Task: estimate the r2SCAN meta-GGA result for Zr3WSi2 (space group Fmm2).
Answer: density of states within about 0.2 eV of the Fermi level 0.564 states/eV per atom, Drude plasma energy (mean over directions) 3.703 eV and resistivity times mean free path, ρλ (mean over directions) 15.32 10⁻¹⁶ Ω m²